* Na2ZnGeSe4 in I-4: r2SCAN+rVV10 nearest-neighbour bond length d(Ge–Se) 2.36 Å, nearest-neighbour bond length d(Zn–Se) 2.43 Å, nearest-neighbour bond length d(Na–Se) 2.83 Å
* CrGeVO6 in P42nm: r2SCAN+U nearest-neighbour bond length d(V–O) 1.81 Å, nearest-neighbour bond length d(Ge–O) 1.87 Å, nearest-neighbour bond length d(Cr–O) 1.94 Å
* Zn3In5 in P-1: r²SCAN minimum Zn–Zn interatomic distance 2.51 Å, nearest-neighbour bond length d(Zn–In) 2.77 Å
* CaMn2ZrO6 in R3: r2SCAN+U nearest-neighbour bond length d(Mn–O) 1.91 Å, nearest-neighbour bond length d(Zr–O) 2.07 Å, nearest-neighbour bond length d(Ca–O) 2.30 Å